First-principles data

At the r²SCAN+rVV10 level, YTc2Si [Cmcm, #63] shows a net moment of 0.00 μB/formula unit.
At the r²SCAN+rVV10 level, sodium perrhenate [Cmcm, #63] shows a total magnetic moment of 0.00 μB per formula unit.
At the DFT-LDA level, CaCrO2 [P4/mmm] (remark: not the ground state) shows a net magnetic moment of 1.77 μB per formula unit.
At the r²SCAN level, Tb2Mg3Ni2 [Cmmm] (remark: 4f moments left out) shows a total spin moment of 0.00 μB/formula unit.